First-principles data

At the r2SCAN level, TaGaO4 (#18) shows an energy relative to the P2/c ordering of 49.00 meV/atom.